Simulation summary

formula & symmetry & case & functional & remark & result & expt. \\
\hline
SrGa$_{4}$Se$_{7}$ & C2/c & - & DFT (PBEsol) & - & wavenumber of the lowest-lying optical phonon at the Brillouin zone centre (negative if imaginary) 13.35 cm⁻¹ & - \\
Ca$_{2}$NiPt$_{3}$Al$_{4}$ & P$\bar{4}$m2 & - & r2SCAN meta-GGA & - & real part of the relative permittivity at 633 nm -10; imaginary permittivity ε″ at 633 nm 13 & - \\
LaInS$_{2}$ & Pmma & - & DFT (PBEsol) & - & wavenumber of the lowest-lying optical phonon at the Brillouin zone centre (negative if imaginary) -71.95 cm⁻¹ & - \\
DyCoGa & Pnma & - & r2SCAN meta-GGA & - & average spin moment per Co atom including induced moments 1.08 μ_B & - \\
TiO$_{2}$ & Pca2$_{1}$ & on the lattice of HfO2 & HSE06+BSE & - & binding energy of the lowest Q = 0 exciton 0.376 eV; n at 589 nm including e–h interaction 2.668 & unstrained TiO2 (anatase, I41/amd): refractive index 2.55 (visible); unstrained TiO2 (rutile, P42/mnm): exciton binding energy 4 meV \\
Ca2Zn2In3 & Cmcm & - & r2SCAN meta-GGA & - & perceptual lightness L* 82; CIELAB a* -1; colour coordinate b* -4; C*$_{ab}$ 4 & - \\
Gd2Ni7AlP3 & I-4m2 & - & PBE+U & - & net spin moment 1.09 μB per atom & - \\
Cs$_{2}$CrBr$_{6}$ & Fm$\bar{3}$m & - & HSE06 hybrid DFT & - & magnitude of the largest Cr magnetic moment within atomic spheres 2.89 μ_B & - \\
F-43m CdTe(100) on P-4m2 InGaSb2(001) [zincblende (100)], fit 4 & - & - & r2SCAN+rVV10 with dielectric-dependent hybrid r2SCAN band edges & not checked against measurements & valence band offset E$_{v}$(film) − E$_{v}$(substrate) -0.80 eV; conduction band offset E$_{c}$(film) − E$_{c}$(substrate) 0.76 eV & - \\
CuZn(110) in contact with Al-terminated AlB$_{2}$(10$\bar{1}$4) & - & - & r2SCAN+rVV10 & - & separation work 2.46 J/m2; adhesion energy W$_{ad}$ (capped at twice the metal's surface energy) 2.46 J/m2; wetting angle 58 °; interfacial separation 1.61 Å & - \\
MgPdSi(0 0 1) surface & P2$_{1}$/c & outermost layer half a layer of Pd, subsurface Mg and, on the other side, outermost layer half a layer of Pd, subsurface Pd & r2SCAN meta-GGA & - & mean specific surface energy 1.39 J/m2; directionally averaged mean tensile surface stress f 1.3 N/m & - \\
AlAsO$_{4}$ & Cmcm & - & r2SCAN+SOC & - & r2SCAN band gap with spin-orbit coupling 3.85 eV & - \\